Simulation summary

AlGaIn₂Se₆ [C2/c, No. 15]
functional: r²SCAN + SOC
r2SCAN gap with the coupling: 1.04 eV

RhNiSc₄ [I422, No. 97], (100) surface plane
functional: r2SCAN
work function: 2.59 eV

PtBa₂H₄ [I4/mmm, No. 139]
functional: PET-OMAD-S (machine-learned potential)
volume: 16.7 Å³ per atom

Zn2Ga5Al2 [P-1]
functional: r2SCAN
remark: metallic, and in good metals electrons carry most of the heat
bulk over shear modulus: 5.57
longitudinal sound speed: 3.74 km/s
transverse sound speed: 1.42 km/s
mean sound speed: 1.61 km/s
Debye temperature: 185 K
minimum lattice thermal conductivity: 0.54 W/(m K)

In₂Sr₅P₆ [Pbam, No. 55], (010) surface plane, terminated by half a plane of Sr over Sr and P, from the bulk band edges
functional: HSE06
surface ionization energy: 2.73 eV

CuTlSb₂S₄ [Cmcm, No. 63]
functional: r2SCAN
band centre from the valence band top (filled shells, Sb 5s): -8.58 eV
electrons per atom (filled shells, Sb 5p): 2.3
electrons per atom (filled shells, S 3p): 4.7
band centre from the valence band top (filled shells, S 3p): -3.38 eV

Dy₅S₇ [C2/m, No. 12]
functional: r²SCAN+rVV10
spin polarisation of the current, negative for the minority spin: 0.00 %
root-mean-square Fermi velocity: 6.29 10⁵ m/s
lowest plasma frequency of any direction: 0.99 eV
resistivity times mean free path: 63.3 10⁻¹⁶ Ω m²
resistivity times mean free path, along the best axis: 28.4 10⁻¹⁶ Ω m²
resistivity times mean free path, along the worst axis: 280.0 10⁻¹⁶ Ω m²

SmSnF7 [P21/c]
functional: GW (G0W0@r²SCAN)
remark: 4f levels left out
calculated band gap: 9.98 eV

V₃C₂ [Cmcm, No. 63]
functional: PBEsol+DMFT at 600 K with a fixed double counting
magnetic ions' share of the states at the poorer edge of the gap by DMFT, taken as 0 if there is no gap or a wide band sets it: 0.00 %

Al₂Tm₃ [P4₂/mnm, No. 136], (100) surface plane, terminated by half a plane of Tm over 2 Al
functional: r2SCAN
surface energy: 1.29 J/m²

CaRh3O4 [Pm-3n]
functional: PBEsol+DMFT
largest lasting moment of a d shell in the paramagnet: 0.203 μB
largest instantaneous moment of a d shell: 1.201 μB

AgIn3P2Te2 [P-4m2]
functional: r²SCAN+rVV10
rms displacement along one axis at 0 K (Ag): 0.056 Å
rms displacement along one axis at 0 K (In): 0.042 Å
rms displacement along one axis at 0 K (P): 0.050 Å
rms displacement along one axis at 0 K (Te): 0.043 Å